Computed values

CoMnAs2 [No. 31], at 12 GPa
functional: PBEsol
net magnetization: 0.23 μB per atom